Crystal	Symmetry	System	Method	Remark	Result
MnPd<sub>6</sub>Ni	P4/mmm	Fe<sub>Ni</sub>, site fraction 1/4	r2SCAN	-	density of states within about 0.4 eV of the Fermi level 0.839 states/eV per atom; spin polarisation near the Fermi level -39.51 %; net spin moment of the cell 31.03 μB; largest spin moment on one atom 4.261 μB
NiS<sub>2</sub>O<sub>6</sub>F<sub>2</sub>	P-3	-	r²SCAN+U+rVV10 shifted to the HSE06 gap	-	refractive index at long wavelengths 1.58; electronic permittivity 2.48; refractive index at 589 nm 1.59; birefringence at long wavelengths 0.070; birefringence at 589 nm 0.073; Abbe number 73
Na<sub>2</sub>MoBr<sub>6</sub>	R-3	-	r²SCAN+U+rVV10	-	magnetisation 0.090 T
Sr<sub>10</sub>Si<sub>6</sub>F	I-42m	-	r2SCAN	-	states at the Fermi level 0.40 per eV per atom
Cu<sub>2</sub>HgSiTeS<sub>3</sub>	Cm	-	perturbation theory (r²SCAN)	-	electronic permittivity, as AMSET was given it 9.6
Cu<sub>2</sub>InAlTe<sub>4</sub>(101) surface	I-4	Te termination above Al, from the bulk band edges	r²SCAN+rVV10	-	surface ionization energy 4.98 eV
MgCd<sub>7</sub>Te<sub>8</sub>	F-43m	N<sub>Te</sub>, at (0.12, 0.12, 0.12), Wyckoff 16e, for the growth condition that minimizes the defect's E<sub>f</sub>	r²SCAN+rVV10 with HSE06 band edges	-	formation energy with Fermi level in mid gap 2.51 eV
Sb<sub>8</sub>Se<sub>3</sub>S<sub>9</sub>	P-1	Vac<sub>S</sub>, 2i site at (0.48, 0.81, 0.21), under the growth conditions most favorable for the defect	r²SCAN+rVV10 with HSE06 band edges	further charges may be stable	formation energy with Fermi level at valence band top (charge +2) -0.88 eV; formation energy with Fermi level at valence band top (charge +1) 0.23 eV; formation energy with Fermi level at valence band top (charge 0) 1.09 eV
Ti3N2	R-3c	-	r2SCAN	-	volume 11.1 Å³/atom
Ca6PN2Br3	C2/m	-	r²SCAN shifted to the HSE06 gap	-	onset of direct absorption at 1 per μm 3.18 eV; computed onset above band gap 0.16 eV; onset of direct absorption at 10 per μm 3.43 eV; direct absorption at 589 nm 0.00 per μm; efficiency of an ideal solar cell 0.5 μm thick by direct absorption 3.1 %
Mg<sub>6</sub>MnGa<sub>2</sub>	P-62m	-	MS1	not the ground state	net magnetic moment 0.40 μB/atom
TaPd2Ga	P4/mmm	-	PBEsol	without LO-TO splitting	highest zone-center phonon frequency 197 cm-1
GdRuCu	Imma	-	r2SCAN	-	absorption of a small sphere in water (400 to 700 nm) 13 μm²/μm³; absorption of a small sphere in water (700 to 1350 nm) 3.9 μm²/μm³
Sr<sub>2</sub>Pt<sub>2</sub>Al	C2/c	-	r2SCAN	-	plasma frequency 2.11 eV; rms Fermi velocity 3.88 ×10⁵ m/s; resistivity times mean free path 49.8 ×10⁻¹⁶ Ω m²; lowest plasma frequency 1.66 eV; highest plasma frequency 2.74 eV; resistivity times mean free path along best axis 33.5 ×10⁻¹⁶ Ω m²
Ni<sub>9</sub>AlGe<sub>2</sub>	P4/mmm	-	r2SCAN	-	resistivity times mean free path along worst axis 36.4 ×10⁻¹⁶ Ω m²; spin polarisation of current 23 %
Sr(IO<sub>3</sub>)<sub>2</sub>·H<sub>2</sub>O	P2<sub>1</sub>/c	gap: own, wavelength: 589, thickness: 500	r²SCAN with independent particles and r²SCAN0's gap, where absorption reaches 1 per μm	-	photon energy at which absorption reaches 1 per μm 6.53 eV